Simulation summary

compound, symmetry, system, theory, remark, result
BaCu2P4, Fddd, "neutral P vacancy, P-rich", r2SCAN meta-GGA, -, formation energy before relaxation 1.95 eV; change in net magnetic moment 0.0 μ_B
Rh0.5Fe1.5O3, R-3c, chemically disordered alloy, r2SCAN+U, -, enthalpy of mixing 17.3 meV per atom; interaction parameter Ω 0.231 eV per shared site; ρ_calc 5.92 g/cm3; (V − V_Vegard)/V_Vegard 0.3 %
tetragonal ordered In0.4Ga0.6N, I-4m2, -, r2SCAN meta-GGA, -, ρ_calc 6.527 g/cm3; avg. NN distance rNN 2.018 Å; a 3.308 Å; c 23.66 Å; average of the 4 shortest interatomic distances from the N site 2.037 Å
tetragonal Cr-Fe-Pd compound CrFe3Pd12, P4/mmm, -, r2SCAN meta-GGA, -, total magnetic moment per atom 0.62 μB/atom
monoclinic SbO2F, Cc, p-type transport, r2SCAN+SOC, "The holes are so heavy that they may hop rather than move in bands, which the calculation assumes", peak relaxation-time-normalized power factor at 300 K 14 ×10¹⁰ W/(m K² s); peak relaxation-time-normalized power factor at 600 K 19 ×10¹⁰ W/(m K² s); peak relaxation-time-normalized power factor at 900 K 18 ×10¹⁰ W/(m K² s)
Ta3VIr4, P2/m, -, r2SCAN meta-GGA, -, elastic constant C44 94.8 GPa; elastic constant C55 138 GPa; elastic constant C66 119 GPa; elastic constant C15 1.5 GPa; elastic constant C25 33.8 GPa; elastic constant C35 -4.6 GPa
monoclinic CoPtTe4 (cobalt platinum telluride), P2/m, -, r2SCAN+rVV10, -, principal component of the electric field gradient at the cobalt site 2.17 ×10²¹ V/m²; η of the EFG at Co 0.73; abs(CQ) for Co 22.0 MHz; highest pure quadrupole resonance frequency of cobalt 4.46 MHz
trigonal LaIrPoO6, P312, -, PET-MAD-S 1.6 (machine-learned potential), -, lowest optical phonon frequency at Γ (imaginary shown as negative) -99.82 cm^-1
monoclinic Li2TiO3 (lithium titanium oxide), C2/c, "(010) surface, d_slab = 12.8 Å", WC, -, CBM depth below vacuum 4.36 eV
Hf5RuRh4, P4/mmm, -, r2SCAN meta-GGA, -, Drude plasma energy ħΩ_p 5.56 eV; Fermi velocity vF (rms) 5.07 ×10⁵ m/s; ρ0λ product 8.52 ×10⁻¹⁶ Ω m²; lowest free-carrier plasma energy 5.20 eV; largest intraband plasma frequency 5.74 eV; resistivity–mean free path product along the best axis 8.03 ×10⁻¹⁶ Ω m²
Zr2InC MAX phase, -, conduction electrons, r2SCAN+SOC, "The undoped crystal's own electrons and holes change the coefficient by 10 μV/K or more up to 10²¹ per cm³ at 300 K, up to 10²¹ at 600 K and up to 10²¹ at 900 K, and the second set's often at heavier doping and lower temperature too. Those values, of which some even have their sign reversed, hang on the overlap, and on giving electrons and holes the same relaxation time. r2SCAN can close a real gap. HSE06 gives these bands no gap", absolute Seebeck coefficient S(T = 900 K) at doping level N = 1e+18 cm⁻³ 12 μV K⁻¹; absolute Seebeck coefficient S(T = 900 K) at doping level N = 1e+19 cm⁻³ 12 μV K⁻¹; absolute Seebeck coefficient S(T = 900 K) at doping level N = 1e+20 cm⁻³ 12 μV K⁻¹; absolute Seebeck coefficient S(T = 900 K) at doping level N = 1e+21 cm⁻³ 10 μV K⁻¹
BaZnV2O7, P21/c, holes, r2SCAN+SOC, "The holes are so heavy that they may hop rather than move in bands, which the calculation assumes", absolute Seebeck coefficient S(T = 600 K) at doping level N = 1e+18 cm⁻³ 752 μV K⁻¹; absolute Seebeck coefficient S(T = 600 K) at doping level N = 1e+19 cm⁻³ 554 μV K⁻¹; absolute Seebeck coefficient S(T = 600 K) at doping level N = 1e+20 cm⁻³ 356 μV K⁻¹; absolute Seebeck coefficient S(T = 600 K) at doping level N = 1e+21 cm⁻³ 158 μV K⁻¹
Cs2AgCaF6, P4/mmm, -, r2SCAN meta-GGA, -, avg. Bader vol. (Cs) 31.8 Å3; avg. Bader vol. (Ag) 14.5 Å3; avg. Bader vol. (Ca) 11.5 Å3; avg. Bader vol. (F) 15.0 Å3
rhombohedral SrTiO3 (strontium titanium oxide), R-3c, "vacant Ti site (Va_Ti), growth conditions most conducive to defect formation", r2SCAN with HSE06 band edges, "further charges may be stable; By its imaginary polar vibration the perfect crystal would distort at 0 K, and these numbers are for the undistorted form", formation energy for EF in the middle of the band gap 2.93 eV
ScRuAl, I4mm, -, r2SCAN meta-GGA, -, bulk resistivity times mean free path along the axis where the product is largest 484 ×10⁻¹⁶ Ω m²
tetragonal ordered AlP0.25As0.5Sb0.25, I-4, -, DFT (PBEsol), -, calculated energy gap 0.96 eV
tetragonal Mg14TiVO16 (magnesium titanium vanadium oxide), P4/mmm, -, r2SCAN+U, -, electron effective mass m* 0.38 m₀
monoclinic Rb2PbGeBr6, P2_1/c, -, r2SCAN+rVV10, -, avg. Bader vol. (Rb) 29.0 Å3; avg. Bader vol. (Pb) 24.8 Å3; avg. Bader vol. (Ge) 17.4 Å3; avg. Bader vol. (Br) 40.4 Å3
monoclinic Ag5SF5, C2/m, -, r2SCAN meta-GGA, -, avg. Bader vol. (Ag) 17.3 Å3; avg. Bader vol. (S) 17.2 Å3; avg. Bader vol. (F) 13.8 Å3
La6SiN4, Cmcm, -, HSE06 hybrid DFT, -, calculated energy gap 0.00 eV
monoclinic Ca4GdO(BO3)3, Cm, -, LAK, -, formation energy -3.22 eV atom⁻¹
tetragonal Cu2MgSnS4 (copper magnesium tin sulfide), I-42m, conduction electrons, r2SCAN+SOC, "The undoped crystal's own electrons and holes change the coefficient by 10 μV/K or more up to 10¹⁸ per cm³ at 900 K, and the second set's often at heavier doping and lower temperature too. Those values hang on the gap, and on giving electrons and holes the same relaxation time. r2SCAN usually makes a gap too narrow. HSE06 gives these bands a gap of 1.47 eV", absolute Seebeck coefficient S(T = 300 K) at doping level N = 1e+18 cm⁻³ -274 μV K⁻¹; absolute Seebeck coefficient S(T = 300 K) at doping level N = 1e+19 cm⁻³ -110 μV K⁻¹; absolute Seebeck coefficient S(T = 300 K) at doping level N = 1e+20 cm⁻³ -34 μV K⁻¹
La2OSeF2, R-3m, "La vacancy, site 6c at 0 0 0.13", r2SCAN with HSE06 band edges, -, "no-phonon line energy for electron trapping by the defect in charge state +1 2.37 eV; relaxation energy E_rel (electron capture, initial charge +1) 1.23 eV; average phonon energy ⟨ħω⟩ for electron trapping at a defect of charge +1 24 meV; lower bound to the Huang-Rhys S factor for electron capture at a centre in charge state +1 50.2; classical barrier for nonradiative electron capture in the +1 charge state 0.27 eV; emission peak energy for radiative electron capture in charge state +1 1.14 eV"
trigonal SnTe (tin telluride), P-3m1, "neutral F at an interstitial site (F_i), 36-atom supercell, Te-rich conditions", optPBE-vdW, doubtful: it includes the strain energy of another functional's geometry, formation energy -2.45 eV